{"compound": "AuZnPS4", "space_group": "I-4", "system": "temperature: 300, doping: 19", "method": "r2SCAN meta-GGA", "hole conductivity effective mass at room temperature and a carrier concentration of 10¹⁹ cm⁻³ [m_e]": 1.42, "Fermi surface complexity factor at a hole concentration of 10¹⁹ cm⁻³ and 300 K": 3.3, "p-type PF_max (best axis, 300 K, τ = 10 fs) [μW/(cm K²)]": 20.2}